WVSe3Te (space group #156), fixed WMoSe3Te cell
functional: rVV10
magnetic moment: 0.16 μB per atom

MgZnBr4 (space group #12)
functional: r2SCAN+rVV10
quadrupole coupling size (Zn): 0.744 MHz
highest NQR line (Zn): 0.223 MHz

Y2As4O9 (space group #2)
functional: r2SCAN
elastic constant (C45): -0.2 GPa
elastic constant (C46): 4.7 GPa
elastic constant (C56): -4.5 GPa

NiZrF6 (space group #148)
functional: r2SCAN+U and HSE06
strongest infrared line: 503 cm-1
strongest infrared line's intensity: 1410 km/mol
total infrared intensity: 2894 km/mol
highest polar longitudinal frequency: 653 cm-1

MgRhCuZn (space group #47)
functional: optPBE-vdW
volume: 14.3 Å³ per atom

Ti4Co5Al (space group #123)
functional: r2SCAN
mean Bader charge (Ti): 1.34 e
mean Bader charge (Co): -1.39 e
mean Bader charge (Al): 1.59 e

V10Ge6C (space group P-31m)
functional: r2SCAN
magnetisation: 0.060 T
spin polarisation at Fermi level: 21 %

CdSO4 (space group Cmcm)
functional: r2SCAN
rms displacement at 298 K (O, a): 0.122 Å
rms displacement at 298 K (O, b): 0.127 Å
rms displacement at 298 K (O, c): 0.115 Å